Simulation summary

orthorhombic Cu₅Te₄ (Pmm2); DFT-r2SCAN; magnetic moment: 0.00 μB per formula unit
monoclinic Ti₂O₂N (C2/m); DFT-r2SCAN; magnetic moment: 0.00 μB per formula unit
BaIrPtS2O4 (C2); DFT (LDA) (remark: another spin order may be lower); magnetic moment: 1.32 μB per formula unit
cubic NiAlCr₄S₈ (F4̄3m); DFT-r2SCAN; total spin moment per formula unit: 0.00 μB
FeCoMnNi (P4mm); DFT-PBE; magnetic moment per formula unit: 8.65 μB
Ba2GaSbO6 (Fm-3m); r2SCAN+rVV10; net magnetic moment: 0.00 μB per formula unit
La2SiO4Te (Pbcm); r2SCAN+rVV10; total magnetic moment: 0.00 μB per formula unit
CdI2-type titanium dibromide; rev-vdW-DF2; magnetic moment: 0.00 μB per formula unit